DFT (r2SCAN) gives Mg5AuGa4 (space group P4/mmm) a DOS(EF) (with SOC) of 0.32 per eV per atom.
DFT (r2SCAN) gives Ti2Ni2Pt2ZnAl (space group P-4m2) a DOS(EF) (with SOC) of 0.70 per eV per atom and an E_coh with spin-orbit coupling of 4.96 eV/atom.